First-principles data

Cs$_2$Cu$_3$ZrF$_{12}$ [R$\bar{3}$m], (0001)-oriented surface, Cs-terminated, with 3 F beneath, from the bulk band edges
functional: DFT-HSE06
E$_{vac}$ − E$_{CBM}$: 3.31 eV

BaTaS$_3$ [P6$_3$/mmc], hole carriers
functional: r2SCAN+SOC
remark: The undoped crystal's own electrons and holes change the coefficient by 10 μV/K or more up to 10²¹ per cm³ at 300 K, up to 10²¹ at 600 K and up to 10²¹ at 900 K, and the second set's often at heavier doping and lower temperature too. Those values, of which some even have their sign reversed, hang on the overlap, and on giving electrons and holes the same relaxation time. r2SCAN can close a real gap
largest ratio of power factor to scattering time at 600 K: 0.11 ×10¹⁰ W/(m K² s)
largest ratio of power factor to scattering time at 900 K: 0.15 ×10¹⁰ W/(m K² s)

RaSeO$_3$ [P2$_1$/m]
functional: DFT-r2SCAN
nearest-neighbour Se–O distance: 1.70 Å
nearest-neighbour Ra–O distance: 2.86 Å

ZrCu$_2$Ga [P6$_3$/mmc]
functional: MS0
density of electronic states g(E) within roughly 0.2 eV on either side of the Fermi level: 0.415 states/eV per atom

Pt$_2$Cu$_2$ZnGa$_2$ [C2/m]
functional: DFT-r2SCAN
imaginary dielectric function ε$_2$ (interband only) at 0.5 eV: 70
imaginary dielectric function ε$_2$ (interband only) at 0.75 eV: 47
imaginary dielectric function ε$_2$ (interband only) at 1 eV: 29
imaginary dielectric function ε$_2$ (interband only) at 1.25 eV: 21
imaginary dielectric function ε$_2$ (interband only) at 1.5 eV: 18
imaginary dielectric function ε$_2$ (interband only) at 2 eV: 14

Sr$_2$TiGeO$_6$ [Fm$\bar{3}$m]
functional: DFT-r2SCAN
formation enthalpy: -2.98 eV/atom

Ba$_3$Zn$_2$Ga$_3$ [Cmcm]
functional: DFT-r2SCAN
reflectance at a wavelength of 450 nm: 52 %
reflectance at a wavelength of 550 nm: 46 %
reflectance at a wavelength of 633 nm: 50 %
reflectance at a wavelength of 650 nm: 49 %

La2RhIr3Ge4 [P-4m2]
functional: DFT-r2SCAN
formation enthalpy: -0.90 eV/atom

Na$_5$LiO$_2$Se [P4/mmm]
functional: DFT-r2SCAN
in-plane (ab) electron effective mass: 0.42 mₑ
electron effective mass along c: 0.39 mₑ

AuSn2Bi [C2/m]
functional: optB86b-vdW
density of electronic states g(E) within roughly 0.4 eV on either side of the Fermi level: 0.520 states/eV per atom

Hf$_5$Si$_3$/ZnO(000$\bar{1}$) stack
functional: r2SCAN with HSE06 band edges
remark: this method failed its lab check
electron injection barrier: 0.15 eV
hole injection barrier: 2.35 eV

F-43m CuI(110) on Fd-3m Si(100), fit 3
functional: r2SCAN+rVV10
minimum distance across the interface d$_{min}$: 2.21 Å
interfacial dipole shift: -0.163 eV

ScIBr3 [P-1]
functional: r2SCAN+rVV10
nearest-neighbour Sc–Br distance: 2.63 Å
shortest I–I bond length: 2.69 Å

CsBaMnO$_4$ [Pnma]
functional: r2SCAN+U
net magnetization: 0.18 T

BaSrNCl [R3m]
functional: DFT-r2SCAN
V/N: 25.3 Å³ per atom

K$_4$La$_3$ScTe$_8$ [R$\bar{3}$m]
functional: r2SCAN+rVV10
absolute value of the nuclear quadrupole coupling constant of scandium: 0.640 MHz
maximum scandium nuclear quadrupole resonance (NQR) frequency: 0.137 MHz